compound  space group  method  energy above hull [meV/atom]  cohesive energy [eV/atom]  states at Fermi level [per eV per atom]  unenhanced Sommerfeld coefficient [mJ/(mol K²)]  density [g/cm³]
In$_{3}$La$_{2}$  Fdd2, #43  DFT-r2SCAN  26  3.67  0.85  10.05  6.92